compound; space group; method; g(EF) [per eV per atom]
Y2HfN3; I4/mmm; r2SCAN meta-GGA; 0.18
monoclinic Mg₅Cu₂Ga₅; #12; r2SCAN meta-GGA; 0.30
rhombohedral NiPd₂Ge₄; #166; r2SCAN meta-GGA; 0.35
monoclinic La₃Pt₃Ge; #12; r2SCAN meta-GGA; 0.73
monoclinic Tb₂Al₃Si₂; #12; r2SCAN meta-GGA; 0.28
monoclinic Sc₃CoSi₃; #12; r2SCAN meta-GGA; 0.44
monoclinic Sr₂Pd₂In₃; #12; r2SCAN meta-GGA; 0.45
tetragonal MnCu₈; #139; r2SCAN meta-GGA; 0.36
tetragonal Ni₃Pd₅; #123; r2SCAN meta-GGA; 1.01
tetragonal BaFeP; #129; r2SCAN+rVV10; 0.59
orthorhombic ScZr₂Ni₄Ge₂Si₂; #71; r2SCAN meta-GGA; 0.57
rhombohedral La₁₂RhIr₆; #148; r2SCAN meta-GGA; 0.64